First-principles data

Compound & Symmetry & System & Functional & Remark & Result \\
\hline
lead manganese oxide (Pb$_2$MnO$_3$) & Immm, orthorhombic & - & PBEsol+DMFT & not the ground state & largest long-lived d-shell local moment in the paramagnetic state 4.220 Bohr magnetons; largest equal-time local magnetic moment of any d shell 4.320 Bohr magnetons \\
Sc$_2$FeRu$_3$C$_2$P$_2$ & Cm, monoclinic & (100) plane strained biaxially by -1.6% & PBEsol+DMFT & - & largest long-lived d-shell local moment in the paramagnetic state 0.179 Bohr magnetons; largest equal-time local magnetic moment of any d shell 1.706 Bohr magnetons; mass enhancement m*/m 1.150 \\
delafossite PdCoO2 & R-3m & -1.2% biaxial strain in the (0001) plane & PBEsol+DMFT & - & largest long-lived d-shell local moment in the paramagnetic state 0.075 Bohr magnetons; largest equal-time local magnetic moment of any d shell 1.028 Bohr magnetons; mass enhancement m*/m 1.227 \\
CuGaW2O8 & C2/c & - & PBEsol+DMFT & - & largest long-lived d-shell local moment in the paramagnetic state 0.000 Bohr magnetons; largest equal-time local magnetic moment of any d shell 0.237 Bohr magnetons \\